Computed values

- ordered Hg₀.₂₅Zn₀.₇₅Te (Pmn2₁), V_Te, 2a site at (0, 0.16, 0.39): r2SCAN+rVV10 with HSE06 band edges (remark: further charges may be stable) zero-phonon line for hole capture in charge state -2 1.30 eV, relaxation energy E_rel (hole capture, initial charge -2) 0.62 eV, emission maximum assuming radiative hole capture by a center of charge -2 0.68 eV, spectral width of the emission at T = 300 K (h⁺ capture, initial q = -2) 0.42 eV
- SrPtGa₃ intermetallic (I4mm): DFT-PBEsol formation energy -0.7 eV/atom
- FHOSr (Pmn2₁): DFT-r2SCAN magnitude of the O quadrupole coupling constant 7.62 MHz, highest NQR transition frequency for O 2.28 MHz, principal EFG component V_zz at the H site 4.09 ×10²¹ V/m², asymmetry parameter η of the H EFG tensor 0.02, magnitude of the H quadrupole coupling constant 0.283 MHz, highest NQR transition frequency for H 0.214 MHz
- AmBrO (P4/nmm): DFT-r2SCAN magnitude of the Br quadrupole coupling constant 47.3 MHz, highest NQR transition frequency for Br 23.6 MHz